Computed values

V₇Co [Im3̄m, no. 229] was studied in GGA-PBEsol, where its volume equals 12 Å³ per atom.
Mg₄Zn₃ [I4/mmm, no. 139] was studied in r²SCAN, where its volume equals 18 Å³ per atom.
Within r2SCAN0, B2 CsBr is found to have a volume of 40 Å³ per atom.
TaNb₃C₂Sb₂ [P3m1, no. 156] was studied in r2SCAN+SOC, where its volume equals 16 Å³ per atom.